Calculations on the Mössbauer signal from 119Sn nuclei in In<sub>4</sub>Sn<sub>5</sub> (No. 12) with r2SCAN yield an average isomer shift relative to CaSnO<sub>3</sub> or SnO<sub>2</sub> of 2.51 mm/s. With r²SCAN+rVV10, we obtain for the 119Sn Mössbauer spectrum of Rb3Np3SnSe8 (P2/m) an average isomer shift relative to CaSnO<sub>3</sub> or SnO<sub>2</sub> of 2.71 mm/s. With r²SCAN+rVV10, we obtain for the 119Sn Mössbauer spectrum of SrSn2S4 (Pnma) an average isomer shift relative to CaSnO<sub>3</sub> or SnO<sub>2</sub> of 2.69 mm/s. Calculations on the 119Sn Mössbauer spectrum of Tb2Rh3Sn5 (Cmc21) with r2SCAN yield an average isomer shift relative to CaSnO<sub>3</sub> or SnO<sub>2</sub> of 1.79 mm/s. With r2SCAN, we obtain for the 119Sn Mössbauer spectrum of CaRhPdSn2 (P4/nmm) an average isomer shift relative to CaSnO<sub>3</sub> or SnO<sub>2</sub> of 1.75 mm/s. With r2SCAN, we obtain for the Mössbauer signal from 119Sn nuclei in Ba<sub>3</sub>Pt<sub>2</sub>Sn<sub>4</sub> (No. 12) an average isomer shift relative to CaSnO<sub>3</sub> or SnO<sub>2</sub> of 1.99 mm/s. Calculations on the Mössbauer signal from 119Sn nuclei in In<sub>4</sub>Sn<sub>3</sub>O<sub>12</sub> (No. 1) with r2SCAN yield an average isomer shift relative to CaSnO<sub>3</sub> or SnO<sub>2</sub> of 0.16 mm/s.